Computed values

According to r2SCAN+U+rVV10, Br5CoKPb (C2/c) has a unit cell volume of 1110 Å³, a number of atoms in the cell of 32 and a volume per atom of 34.69 Å³.

According to r2SCAN+D3(BJ), C7H8Se (P21) has a cell volume V of 338.8 Å³ and a number of formula units Z of 2.

At the rMS-RPBEl level, Al3Hf2Ni (R-3m) shows a unit-cell volume (hexagonal axes) of 292.2 Å³ and a number of formula units Z of 3.

According to PBE, CaCdIn10 (P6/mmm) has a volume of the conventional unit cell of 360.6 Å³, a number of formula units Z of 1 and a volume per atom of 30.05 Å³.

At the PET-OMAD-S (machine-learned potential) level, MgHg2Te3 (P3m1) shows a cell volume of 410.4 Å³ and a number of atoms in the cell of 12.

According to LDA, O6PtSrTe (P312) has a unit cell volume of 122.1 Å³ and a number of atoms in the cell of 9.

According to r2SCAN, BiPd2Te2 (P63/mmc) has a unit cell volume (10 atoms) of 245.4 Å³.

At the SevenNet-l3i5 (machine-learned potential) level, HfMg2O8SnZn2 (C2/m) shows a unit-cell volume of 335.3 Å³, a number of formula units Z of 2 and a volume per atom of 11.97 Å³.

According to r2SCAN+U+rVV10, Cl10K4Mn3 (I4/mmm) has a cell volume V of 883.3 Å³ and a number of atoms in the cell of 34.

At the optB88-vdW level, AgNSe2 (Imm2) shows a unit cell volume of 166.5 Å³ and a number of atoms in the cell of 8.

According to r2SCAN, C2RhTh (Amm2) has a cell volume V of 116.3 Å³, a number of formula units Z of 2 and a volume per atom of 14.54 Å³.

At the PBE+U level, Na2La2V3O10 (I4/mmm) shows a conventional cell volume of 423.6 Å³ and a number of formula units Z of 2.

At the r2SCAN level, O8PbRb2Se2 (R-3m) shows a unit cell volume (hexagonal axes, Z = 3) of 636.7 Å³.

According to SevenNet-0 (machine-learned potential), InS6Y3 (R3) has a volume of the conventional unit cell (hexagonal axes) of 751.1 Å³ and a number of atoms in the cell of 30.

According to SCC-DFTB (tight binding), diamond cubic Si (Fd-3m) has a unit cell volume (8 atoms) of 162.7 Å³.

According to r2SCAN+rVV10, Mg2SSe (R-3m) has a unit cell volume (hexagonal axes) of 454.1 Å³, a number of formula units Z of 6 and a volume per atom of 18.92 Å³.

At the MS-B86bl level, CuGeHfSi (P4/nmm) shows a unit-cell volume of 124.1 Å³ and a number of atoms in the cell of 8.

According to PET-OMAD-S (machine-learned potential), Mg3S2Se (Immm) has a cell volume of 220.0 Å³ and a number of atoms in the cell of 12.

According to PET-OMat-S (machine-learned potential), SrRuFeP2 (I-4m2) has a unit cell volume (Z = 2) of 177.2 Å³.

At the SevenNet-l3i5 (machine-learned potential) level, AlLa2O6Sc (I4/m) shows a volume of the conventional unit cell (Z = 2) of 245.4 Å³ and a volume per atom of 12.27 Å³.

According to r2SCAN, strontium nickelate (SrNiO3) (Pnma) has a cell volume of 240.8 Å³ and a number of atoms in the cell of 20.

At the SCAN level, B1 zirconium carbide shows a cell volume of 103.7 Å³, a number of atoms in the cell of 8 and a volume per atom of 12.97 Å³.

According to LDA, CdCs2O6SSe (R3m) has a volume of the unit cell (hexagonal axes, Z = 3) of 569.5 Å³.

According to LDA, CuAu-ordered GaInP2 (P-4m2) has a conventional cell volume of 88.83 Å³ and a number of atoms in the cell of 4.